DFT results

Task: estimate the HISS+SOC result for La4PdAg3 in Pmm2 (+1.5% biaxial strain in the (001) plane, other dimensions held).
Answer: D(E) averaged from about 0.2 eV below to about 0.2 eV above EF 0.733 states/eV per atom, strain-induced change in total energy 4.200 meV atom⁻¹ and mean in-plane stress σ∥ (positive = tensile) 1.480 GPa

Task: estimate the r2SCAN meta-GGA result for tetragonal K3 Os1 S4 in I4/mmm, no. 139.
Answer: D(E) averaged from about 0.2 eV below to about 0.2 eV above EF 0.505 states/eV per atom, spin polarisation of the electronic states near the Fermi level 49.28 % and highest spin magnetic moment among all atomic sites 0.890 Bohr magnetons

Task: estimate the r2SCAN meta-GGA result for tetragonal Al1 Mn1 Ni6 in P4/mmm, no. 123.
Answer: D(E) averaged from about 0.2 eV below to about 0.2 eV above EF 0.549 states/eV per atom, spin polarisation of the electronic states near the Fermi level -24.62 % and highest spin magnetic moment among all atomic sites 3.620 Bohr magnetons

Q: What does HSE06 hybrid DFT give for NiPtSn2 in P-3m1?
A: The D(E) averaged from about 0.2 eV below to about 0.2 eV above EF is 0.334 states/eV per atom, the avg. Fermi velocity vF is 10.97 10⁵ m/s, the isotropic shear modulus μ (Hill approximation) is 50.97 GPa, the isotropic Young's modulus in the Voigt–Reuss–Hill (VRH) scheme is 135.7 GPa, the elastic stiffness coefficient c11 is 177.8 GPa and the elastic stiffness coefficient c12 is 118.5 GPa.

Task: estimate the r2SCAN meta-GGA result for L12 TiNi3 in Pm-3m.
Answer: D(E) averaged from about 0.2 eV below to about 0.2 eV above EF 0.368 states/eV per atom and avg. Fermi velocity vF 2.239 10⁵ m/s

Q: What does r2SCAN meta-GGA give for tetragonal Co4 Cu3 in I4/mmm, no. 139 (at the lattice parameters of Co4Pt3)?
A: The D(E) averaged from about 0.2 eV below to about 0.2 eV above EF is 0.716 states/eV per atom, the spin polarisation of the electronic states near the Fermi level is -61.40 %, the isotropic shear modulus μ (Hill approximation) is 46.31 GPa, the isotropic Young's modulus in the Voigt–Reuss–Hill (VRH) scheme is 117.0 GPa, the elastic stiffness coefficient c11 is 143.1 GPa and the elastic stiffness coefficient c12 is 34.55 GPa.

Task: estimate the r2SCAN meta-GGA result for monoclinic Al1 Pd1 Te4 in C2/m, no. 12 (-1.6% isotropic strain within the (001) plane).
Answer: D(E) averaged from about 0.2 eV below to about 0.2 eV above EF 0.421 states/eV per atom

Q: What does r2SCAN+rVV10 give for the orthorhombic Co1 Sc1 Zr2(110) surface in Pnma, no. 62 (7.6 Å thick)?
A: The D(E) averaged from about 0.2 eV below to about 0.2 eV above EF is 1.217 states/eV per atom.

Task: estimate the MS2 result for tetragonal Ir2 Ru1 W1 in P4/mmm, no. 123.
Answer: D(E) averaged from about 0.2 eV below to about 0.2 eV above EF 0.457 states/eV per atom and avg. Fermi velocity vF 5.540 10⁵ m/s

Q: What does optB86b-vdW give for orthorhombic ordered Ta3Te1.5S0.5 in Amm2, no. 38 (uniaxially strained by -3% along [010], zero transverse strain)?
A: The D(E) averaged from about 0.2 eV below to about 0.2 eV above EF is 0.602 states/eV per atom.